| formula | symmetry | functional | result |
|---|---|---|---|
| NaZnCdAlSe3S | P1 | r2SCAN0 | unit-cell volume (8 atoms) 198.5 Å³ |
| double perovskite Sr2CrTaO6 | - | r2SCAN | unit cell volume 490.4 Å³; number of formula units Z 4 |